{"formula": "Pd2CuAu", "sg": "P4/mmm", "xc": "DFT-r2SCAN", "E above hull [meV per atom]": 20, "cohesive energy per atom [eV per atom]": 3.98, "total DOS at the Fermi energy [per eV per atom]": 0.57, "unrenormalised electronic heat capacity coefficient [mJ/(mol K²)]": 5.40, "ρ [g/cc]": 13.28, "heat of formation with spin-orbit effects included [eV per atom]": -0.105}
{"formula": "La3Sb", "sg": "Pm-3m", "xc": "r2SCAN+rVV10", "E above hull [meV per atom]": 73, "cohesive energy per atom [eV per atom]": 4.62, "total DOS at the Fermi energy [per eV per atom]": 1.11, "unrenormalised electronic heat capacity coefficient [mJ/(mol K²)]": 10.48, "ρ [g/cc]": 7.28, "heat of formation with spin-orbit effects included [eV per atom]": -0.743}
{"formula": "AlFeRu2", "sg": "No. 225", "xc": "DFT-r2SCAN", "E above hull [meV per atom]": 0.0, "cohesive energy per atom [eV per atom]": 5.60, "total DOS at the Fermi energy [per eV per atom]": 0.56, "unrenormalised electronic heat capacity coefficient [mJ/(mol K²)]": 5.28, "ρ [g/cc]": 9.03}
{"formula": "PdY2Ge2", "sg": "No. 12", "xc": "DFT-r2SCAN", "E above hull [meV per atom]": 13, "cohesive energy per atom [eV per atom]": 5.03, "total DOS at the Fermi energy [per eV per atom]": 0.42, "unrenormalised electronic heat capacity coefficient [mJ/(mol K²)]": 5.00, "ρ [g/cc]": 6.84}
{"formula": "GaAu5Pd6", "sg": "No. 71", "xc": "DFT-r2SCAN", "E above hull [meV per atom]": 0.0, "cohesive energy per atom [eV per atom]": 3.96, "total DOS at the Fermi energy [per eV per atom]": 0.26, "unrenormalised electronic heat capacity coefficient [mJ/(mol K²)]": 7.3, "ρ [g/cc]": 14.67, "heat of formation with spin-orbit effects included [eV per atom]": -0.247}
{"formula": "yttrium dialuminide (YAl2)", "sg": "No. 194", "xc": "DFT-r2SCAN", "E above hull [meV per atom]": 8, "cohesive energy per atom [eV per atom]": 4.34, "total DOS at the Fermi energy [per eV per atom]": 0.49, "unrenormalised electronic heat capacity coefficient [mJ/(mol K²)]": 3.45, "ρ [g/cc]": 3.92, "measured": "YAl2 (Fd-3m): Sommerfeld coefficient 5.46 mJ/(mol K²), density 3.933 g/cm³ (X-ray density)"}
{"formula": "Sr3Pd2Si4", "sg": "C2/m", "xc": "DFT-r2SCAN", "E above hull [meV per atom]": 21, "cohesive energy per atom [eV per atom]": 4.30, "total DOS at the Fermi energy [per eV per atom]": 0.32, "unrenormalised electronic heat capacity coefficient [mJ/(mol K²)]": 6.84, "ρ [g/cc]": 4.64}
{"formula": "Bi2FeSc6", "sg": "No. 189", "xc": "DFT-r2SCAN", "E above hull [meV per atom]": 11, "cohesive energy per atom [eV per atom]": 4.17, "total DOS at the Fermi energy [per eV per atom]": 0.66, "unrenormalised electronic heat capacity coefficient [mJ/(mol K²)]": 13.95, "ρ [g/cc]": 5.94, "heat of formation with spin-orbit effects included [eV per atom]": -0.437}
{"formula": "Au7In3", "sg": "P-3c1", "xc": "DFT-r2SCAN", "E above hull [meV per atom]": 0.0, "cohesive energy per atom [eV per atom]": 3.29, "total DOS at the Fermi energy [per eV per atom]": 0.24, "unrenormalised electronic heat capacity coefficient [mJ/(mol K²)]": 5.6, "ρ [g/cc]": 14.91, "heat of formation with spin-orbit effects included [eV per atom]": -0.172, "measured": "Au7In3 (Au7In3 type, P-3): density 15.79 g/cm³ (measured density)"}
{"formula": "Np2YO6", "sg": "No. 164", "xc": "DFT-r2SCAN", "E above hull [meV per atom]": 24, "cohesive energy per atom [eV per atom]": 6.95, "total DOS at the Fermi energy [per eV per atom]": 0.61, "unrenormalised electronic heat capacity coefficient [mJ/(mol K²)]": 12.87, "ρ [g/cc]": 9.43, "heat of formation with spin-orbit effects included [eV per atom]": -3.648}
{"formula": "PtIrNi", "sg": "No. 129", "xc": "DFT-r2SCAN", "E above hull [meV per atom]": 59, "cohesive energy per atom [eV per atom]": 5.85, "total DOS at the Fermi energy [per eV per atom]": 1.04, "unrenormalised electronic heat capacity coefficient [mJ/(mol K²)]": 7.35, "ρ [g/cc]": 18.36, "heat of formation with spin-orbit effects included [eV per atom]": -0.031}
{"formula": "Ni2Sc3Y", "sg": "No. 12", "xc": "DFT-r2SCAN", "E above hull [meV per atom]": 100, "cohesive energy per atom [eV per atom]": 4.48, "total DOS at the Fermi energy [per eV per atom]": 0.72, "unrenormalised electronic heat capacity coefficient [mJ/(mol K²)]": 10.20, "ρ [g/cc]": 4.74}
{"formula": "Ga12Zn3Ag", "sg": "No. 12", "xc": "DFT-r2SCAN", "E above hull [meV per atom]": 133, "cohesive energy per atom [eV per atom]": 2.46, "total DOS at the Fermi energy [per eV per atom]": 0.33, "unrenormalised electronic heat capacity coefficient [mJ/(mol K²)]": 12.3, "ρ [g/cc]": 6.75}
{"formula": "Co2Te", "sg": "No. 63", "xc": "r2SCAN+rVV10", "E above hull [meV per atom]": 133, "cohesive energy per atom [eV per atom]": 4.13, "total DOS at the Fermi energy [per eV per atom]": 0.63, "unrenormalised electronic heat capacity coefficient [mJ/(mol K²)]": 4.47, "ρ [g/cc]": 7.58, "heat of formation with spin-orbit effects included [eV per atom]": 0.040}
{"formula": "Zr2Nb4C3P3", "sg": "C2/c", "xc": "DFT-r2SCAN", "E above hull [meV per atom]": 16, "cohesive energy per atom [eV per atom]": 6.86, "total DOS at the Fermi energy [per eV per atom]": 0.26, "unrenormalised electronic heat capacity coefficient [mJ/(mol K²)]": 7.2, "ρ [g/cc]": 6.62}
{"formula": "FeIrAl2", "sg": "Fm-3m", "xc": "DFT-r2SCAN", "E above hull [meV per atom]": 40, "cohesive energy per atom [eV per atom]": 5.38, "total DOS at the Fermi energy [per eV per atom]": 0.57, "unrenormalised electronic heat capacity coefficient [mJ/(mol K²)]": 5.40, "ρ [g/cc]": 9.87, "heat of formation with spin-orbit effects included [eV per atom]": -0.630}
{"formula": "Bi2AuAgBa", "sg": "No. 11", "xc": "r2SCAN+rVV10", "E above hull [meV per atom]": 52, "cohesive energy per atom [eV per atom]": 3.36, "total DOS at the Fermi energy [per eV per atom]": 0.37, "unrenormalised electronic heat capacity coefficient [mJ/(mol K²)]": 4.35, "ρ [g/cc]": 10.01, "heat of formation with spin-orbit effects included [eV per atom]": -0.476}
{"formula": "CrIn2S4", "sg": "No. 74", "xc": "DFT-r2SCAN", "E above hull [meV per atom]": 45, "cohesive energy per atom [eV per atom]": 3.68, "total DOS at the Fermi energy [per eV per atom]": 0.08, "unrenormalised electronic heat capacity coefficient [mJ/(mol K²)]": 1.33, "ρ [g/cc]": 4.45, "measured": "CrIn2S4 (spinel, Fd-3m): density 4.58 g/cm³ (X-ray density)"}
{"formula": "AuIrBa2", "sg": "No. 11", "xc": "DFT-r2SCAN", "E above hull [meV per atom]": 37, "cohesive energy per atom [eV per atom]": 4.17, "total DOS at the Fermi energy [per eV per atom]": 0.72, "unrenormalised electronic heat capacity coefficient [mJ/(mol K²)]": 6.76, "ρ [g/cc]": 8.46, "heat of formation with spin-orbit effects included [eV per atom]": -0.506}
{"formula": "Ni9MnLa2", "sg": "No. 65", "xc": "DFT-r2SCAN", "E above hull [meV per atom]": 13, "cohesive energy per atom [eV per atom]": 4.66, "total DOS at the Fermi energy [per eV per atom]": 0.64, "unrenormalised electronic heat capacity coefficient [mJ/(mol K²)]": 18.2, "ρ [g/cc]": 8.30}
{"formula": "UBaLiTe3", "sg": "No. 63", "xc": "r2SCAN+rVV10", "E above hull [meV per atom]": 0.0, "cohesive energy per atom [eV per atom]": 4.36, "total DOS at the Fermi energy [per eV per atom]": 0.04, "unrenormalised electronic heat capacity coefficient [mJ/(mol K²)]": 0.54, "ρ [g/cc]": 6.34, "heat of formation with spin-orbit effects included [eV per atom]": -1.442}
{"formula": "Sr3Pd6As4P2", "sg": "Immm", "xc": "DFT-r2SCAN", "E above hull [meV per atom]": 0.0, "cohesive energy per atom [eV per atom]": 4.08, "total DOS at the Fermi energy [per eV per atom]": 0.37, "unrenormalised electronic heat capacity coefficient [mJ/(mol K²)]": 12.9, "ρ [g/cc]": 7.28}
{"formula": "AlRh6Ti3", "sg": "No. 11", "xc": "DFT-r2SCAN", "E above hull [meV per atom]": 68, "cohesive energy per atom [eV per atom]": 5.88, "total DOS at the Fermi energy [per eV per atom]": 0.55, "unrenormalised electronic heat capacity coefficient [mJ/(mol K²)]": 12.9, "ρ [g/cc]": 9.21}
{"formula": "CaCu2Al4", "sg": "Pnma", "xc": "DFT-r2SCAN", "E above hull [meV per atom]": 33, "cohesive energy per atom [eV per atom]": 3.77, "total DOS at the Fermi energy [per eV per atom]": 0.32, "unrenormalised electronic heat capacity coefficient [mJ/(mol K²)]": 5.25, "ρ [g/cc]": 3.76}
{"formula": "TaYC2", "sg": "No. 62", "xc": "DFT-r2SCAN", "E above hull [meV per atom]": 33, "cohesive energy per atom [eV per atom]": 7.43, "total DOS at the Fermi energy [per eV per atom]": 0.24, "unrenormalised electronic heat capacity coefficient [mJ/(mol K²)]": 2.28, "ρ [g/cc]": 8.79, "heat of formation with spin-orbit effects included [eV per atom]": -0.597}
{"formula": "Rh3Ce7", "sg": "No. 186", "xc": "DFT-r2SCAN", "E above hull [meV per atom]": 0.0, "cohesive energy per atom [eV per atom]": 4.90, "total DOS at the Fermi energy [per eV per atom]": 1.74, "unrenormalised electronic heat capacity coefficient [mJ/(mol K²)]": 41.0, "ρ [g/cc]": 7.95, "measured": "Sommerfeld coefficient 1120 mJ/(mol K²) (Th7Fe3 type, high-temperature value, above magnetic transition)"}
{"formula": "Ti2Bi2Sr2OF2", "sg": "No. 139", "xc": "DFT-r2SCAN", "E above hull [meV per atom]": 0.0, "cohesive energy per atom [eV per atom]": 4.82, "total DOS at the Fermi energy [per eV per atom]": 0.06, "unrenormalised electronic heat capacity coefficient [mJ/(mol K²)]": 1.35, "ρ [g/cc]": 6.72, "heat of formation with spin-orbit effects included [eV per atom]": -2.349}
{"formula": "Zn2Au7", "sg": "No. 164", "xc": "DFT-r2SCAN", "E above hull [meV per atom]": 39, "cohesive energy per atom [eV per atom]": 3.08, "total DOS at the Fermi energy [per eV per atom]": 0.28, "unrenormalised electronic heat capacity coefficient [mJ/(mol K²)]": 6.03, "ρ [g/cc]": 16.55, "heat of formation with spin-orbit effects included [eV per atom]": -0.096}
{"formula": "CuPd2Ba2", "sg": "No. 15", "xc": "DFT-r2SCAN", "E above hull [meV per atom]": 55, "cohesive energy per atom [eV per atom]": 3.65, "total DOS at the Fermi energy [per eV per atom]": 0.38, "unrenormalised electronic heat capacity coefficient [mJ/(mol K²)]": 4.50, "ρ [g/cc]": 7.18}
{"formula": "In6Rh4Y", "sg": "No. 121", "xc": "DFT-r2SCAN", "E above hull [meV per atom]": 89, "cohesive energy per atom [eV per atom]": 4.15, "total DOS at the Fermi energy [per eV per atom]": 0.54, "unrenormalised electronic heat capacity coefficient [mJ/(mol K²)]": 13.9, "ρ [g/cc]": 8.44}
{"formula": "NbCoRhZn", "sg": "F-43m", "xc": "DFT-r2SCAN", "E above hull [meV per atom]": 25, "cohesive energy per atom [eV per atom]": 4.88, "total DOS at the Fermi energy [per eV per atom]": 0.41, "unrenormalised electronic heat capacity coefficient [mJ/(mol K²)]": 3.84, "ρ [g/cc]": 9.54}
{"formula": "Mn3PaO8", "sg": "C2/m", "xc": "r2SCAN+U", "E above hull [meV per atom]": 158, "total DOS at the Fermi energy [per eV per atom]": 0.37, "unrenormalised electronic heat capacity coefficient [mJ/(mol K²)]": 10.4, "ρ [g/cc]": 6.11, "heat of formation with spin-orbit effects included [eV per atom]": -2.344}